crystal  symmetry  case  theory  result
HfMo2O8  P-3m1  -  GW (G0W0@r²SCAN)  calculated smallest valence-to-conduction band separation at the same k-point 5.69 eV; spectral weight of the quasiparticle peak at the VBM 0.75; quasiparticle weight at the conduction band minimum 0.80; calculated E_g (with SOC) 5.54 eV; calculated min. direct gap (incl. SOC) 5.60 eV
CaY5As6  C2/m  -  r²SCAN+rVV10  imaginary part of the interband dielectric function at 0.5 eV 10; imaginary part of the interband dielectric function at 0.75 eV 12; imaginary part of the interband dielectric function at 1 eV 10; imaginary part of the interband dielectric function at 1.25 eV 10; imaginary part of the interband dielectric function at 1.5 eV 10; imaginary part of the interband dielectric function at 2 eV 7.6
MgTiZn4  Pmmm  -  DFT (r2SCAN)  principal component of the electric field gradient at the magnesium site -0.72 ×10²¹ V/m²; (V_xx − V_yy)/V_zz at the Mg site 0.78; unsigned quadrupole coupling constant (QCC) of Mg 3.47 MHz; highest Mg NQR frequency 0.953 MHz; principal component of the electric field gradient at the titanium site -4.09 ×10²¹ V/m²; (V_xx − V_yy)/V_zz at the Ti site 0.02
Al2Ga3N3As2  C2  +1.5% biaxial strain in the (001) plane  DFT (r2SCAN)  energy relative to the unstrained structure 4.717 meV atom⁻¹; mean biaxial stress (tension positive) 3.413 GPa